Calculated properties

Calculations on MgRhGe (I4/mmm) with r2SCAN yield a volume of 17 Å3/atom.
Calculations on NaCaBe2B2O6F (No. 9) with r2SCAN (remark: signs depend on the cell's orientation) yield a linear EO (Pockels) coefficient r42 of -0.73 pm/V, a linear EO (Pockels) coefficient r13 of 0.61 pm/V, a linear EO (Pockels) coefficient r11 of -0.61 pm/V, a linear EO (Pockels) coefficient r23 of -0.58 pm/V, a linear EO (Pockels) coefficient r62 of -0.49 pm/V and a linear EO (Pockels) coefficient r51 of 0.41 pm/V.
Calculations on TaCoSr3O7 (No. 41) with r²SCAN+U yield an effective electron mass in the a direction of 0.38 m₀ and an effective electron mass in the b direction of 0.39 m₀.
With r2SCAN, we obtain for Hf5Rh6Pd (Immm) a lightness (L*) of 73, a CIELAB red-green coordinate a* of 1, a b* of 2 and a metric chroma C*_ab of 2.